## CaCuSbTe3 in P21/m
r2SCAN+rVV10 results
absolute value of the nuclear quadrupole coupling constant of copper: 13.4 MHz
highest-frequency Cu NQR line: 6.75 MHz
electric field gradient (EFG) V$_{zz}$ at antimony nuclei: -6.46 ×10²¹ V/m²
asymmetry parameter η of the Sb EFG tensor: 0.64
absolute value of the nuclear quadrupole coupling constant of antimony: 84.8 MHz
highest-frequency Sb NQR line: 23.8 MHz

## columbite-type NiV$_{2}$O$_{6}$ in Pbcn
r2SCAN+U results
absolute value of the nuclear quadrupole coupling constant of vanadium: 5.58 MHz
highest-frequency V NQR line: 1.19 MHz